First-principles data

Calculations on AlFeGa (I4mm, tetragonal) with DFT (r2SCAN) yield a formation energy of -0.12 eV/atom.
With DFT (r2SCAN), we obtain for Ti5Cr (P-62m) a formation energy of 0.11 eV/atom.